Computed values

Ba2LaAg6 (P6/mmm) was studied in r²SCAN, where its energy above hull equals 35 meV/atom, its cohesive energy equals 3.06 eV/atom, its states at Fermi level equals 0.67 per eV per atom, its unenhanced Sommerfeld coefficient equals 14.13 mJ/(mol K²) and its density equals 7.04 g/cm³.

Tb2AuAl6Si4 (R-3m, No. 166) was studied in r²SCAN (remark: 4f levels left out), where its energy above hull equals 0.0 meV/atom, its states at Fermi level equals 0.22 per eV per atom, its unenhanced Sommerfeld coefficient equals 6.8 mJ/(mol K²), its density equals 5.13 g/cm³ and its formation energy with spin-orbit coupling equals -0.447 eV/atom.

Y3RuSi3 (Pnma, No. 62) was studied in r²SCAN, where its energy above hull equals 37 meV/atom, its cohesive energy equals 5.54 eV/atom, its states at Fermi level equals 0.41 per eV per atom, its unenhanced Sommerfeld coefficient equals 6.79 mJ/(mol K²) and its density equals 5.37 g/cm³.

HfCuAgZn (F-43m, No. 216) was studied in r²SCAN, where its energy above hull equals 123 meV/atom, its cohesive energy equals 3.72 eV/atom, its states at Fermi level equals 0.34 per eV per atom, its unenhanced Sommerfeld coefficient equals 3.16 mJ/(mol K²), its density equals 10.86 g/cm³ and its formation energy with spin-orbit coupling equals -0.069 eV/atom.

Within r²SCAN, Hf2FeAg (P4/mmm, No. 123) is found to have an energy above hull of 100 meV/atom, a cohesive energy of 5.13 eV/atom, a states at Fermi level of 0.70 per eV per atom, an unenhanced Sommerfeld coefficient of 6.64 mJ/(mol K²), a density of 12.16 g/cm³ and a formation energy with spin-orbit coupling of -0.068 eV/atom.

Within r²SCAN, CrFe14Al (P4/mmm, No. 123) is found to have an energy above hull of 20 meV/atom, a cohesive energy of 4.56 eV/atom, a states at Fermi level of 0.60 per eV per atom, an unenhanced Sommerfeld coefficient of 22.7 mJ/(mol K²) and a density of 7.53 g/cm³.

Within r2SCAN+rVV10, La6SiP2Se3 (C2/m, No. 12) is found to have an energy above hull of 7 meV/atom, a cohesive energy of 5.72 eV/atom, a states at Fermi level of 0.34 per eV per atom, an unenhanced Sommerfeld coefficient of 9.6 mJ/(mol K²) and a density of 5.65 g/cm³.

Within r²SCAN, Zr3N2 (R-3c) is found to have an energy above hull of 31 meV/atom, a cohesive energy of 6.91 eV/atom, a states at Fermi level of 0.38 per eV per atom, an unenhanced Sommerfeld coefficient of 4.50 mJ/(mol K²) and a density of 6.93 g/cm³.